Calculated properties

crystal  space group  method  result
GaAlIn2N3Sb  Pm  HISS  volume 16.5 Å³/atom
Be4Po3Se  Pmn21  HSE06+D3  formation energy -0.28 eV/atom